Computed values

formula & symmetry & method & result \\
\hline
Mg5GaAl2 & Cmcm & r²SCAN & energy above hull (E_hull) 91 meV/atom; E_coh 2.30 eV per atom; electronic density of states at the Fermi level N(EF) 0.41 per eV per atom; unrenormalised electronic heat capacity coefficient 7.84 mJ/(mol K²); ρ 2.55 g/cc \\
orthorhombic Pd5IrTi2 & Pbam & r²SCAN & energy above hull (E_hull) 32 meV/atom; E_coh 5.27 eV per atom; electronic density of states at the Fermi level N(EF) 0.44 per eV per atom; unrenormalised electronic heat capacity coefficient 8.24 mJ/(mol K²); ρ 11.59 g/cc; formation energy with SOC -0.643 eV per atom \\